cubic SrCd$_{3}$O$_{4}$ (space group Pm$\bar{3}$m) by DFT-PBEsol => volume 14 Å³ per atom
tetragonal LaNi$_{2}$Si$_{2}$ (space group I4/mmm) by DFT-PBEsol => volume 16 Å³ per atom